| compound | space group | system | functional | lattice thermal conductivity (a) [W/(m K)] | lattice thermal conductivity (b) [W/(m K)] | lattice thermal conductivity (c) [W/(m K)] |
|---|---|---|---|---|---|---|
| Sr2TaN3 | C2/c, No. 15 | at 300 K | r²SCAN | 2.6 | 2.1 | 2.0 |